Computed values

[TPSS] Cr2Se2Te in R3m, no. 160: maximum local spin moment = 3.080 μ_B